Compound	Space group	Functional	Remark	Maximum spin polarization of the current over all directions [%]	max. AM spin splitting [eV]	Mean altermagnetic band splitting [eV]
ZrCoSi	Pnma, no. 62	r2SCAN meta-GGA	not an altermagnet, but too close in energy to one to be ranked	0.00	0.00	0.000
nickel trifluoride	C2/c, no. 15	r²SCAN+U	not an altermagnet	0.00	0.00	0.000
Cu3SiO4	I-42m	r²SCAN+U	not an altermagnet	0.00	0.00	0.000